Sb in place of Si at the interface of SiO2 on Si(110), abrupt model, 0.8×10¹⁴ per cm² by DFT-r2SCAN (remark: a nearly equal site gives another shift; an idealized interface; this method failed its lab check) → segregation energy (from the interior of Si) 0.02 eV
SrTi(BO3)2 (space group R-3) by the RPA on formation and cohesion (on r²SCAN's orbitals) → cohesive energy by the RPA 6.23 eV per atom
Sc8Fe2Rh (space group C2/m) by DFT-r2SCAN → largest spin moment within a sphere 1.90 μB
monoclinic FeSbF4 (space group C2/m, no. 12) by r²SCAN+U → electrons per atom (filled shells, F 2p) 5.7, band centre from the valence band top (filled shells, F 2p) -6.11 eV